First-principles data

TaAlSeCl4 [C2] | HSE06 | calculated band gap: 1.44 eV
ordered Sr<sub>1.5</sub>Ca<sub>0.5</sub>Zn [P4/mmm, tetragonal] | r2SCAN | calculated band gap: 0.00 eV
C<sub>13</sub>H<sub>17</sub>FO<sub>2</sub> [C2, monoclinic] | r2SCAN+rVV10 | calculated band gap: 4.37 eV
Bi<sub>3</sub>As<sub>5</sub>Te<sub>6</sub> [Pm, monoclinic], +2% biaxial strain in the (001) plane | r2SCAN+rVV10 | calculated band gap: 0.00 eV
Ta2O5 [I-4] | HSE06 | calculated band gap: 4.42 eV; vs expt.: Ta2O5 (phase not stated): band gap 4.0 eV
Y<sub>4</sub>CaS<sub>4</sub> [C2/m, monoclinic] | HSE06 | calculated band gap: 0.00 eV
Cu<sub>2</sub>TlRb<sub>2</sub>F<sub>7</sub> [I4/mmm, tetragonal] | HSE06 | calculated band gap: 2.76 eV
VTaSr<sub>2</sub>O<sub>6</sub> [I4/m, tetragonal] | r2SCAN+U | calculated band gap: 0.77 eV
ZrHfSbN [P-6m2, hexagonal] | PBEsol | calculated band gap: 0.00 eV
Ce<sub>2</sub>KSe<sub>4</sub> [Imma, orthorhombic] | r2SCAN+rVV10 | calculated band gap: 0.00 eV
Ti<sub>0.1</sub>Zr<sub>0.9</sub>S<sub>3</sub> [P2<sub>1</sub>/m, monoclinic], random substitutional alloy | HSE06 | calculated band gap: 1.90 eV
Li2FeTiO4 [Cm] | HSE06 | calculated band gap: 1.37 eV
BaAgBiS3 [P21/m, monoclinic] | HSE06 | calculated band gap: 1.94 eV
C14H14N4O4 [P-1] | HSE06+D3(BJ) | calculated band gap: 3.15 eV
Ru<sub>2</sub>TaP [Pnma, orthorhombic] | r2SCAN | calculated band gap: 0.00 eV
NiTl<sub>2</sub>F<sub>4</sub> [I4/mmm, tetragonal] | HSE06 | calculated band gap: 4.50 eV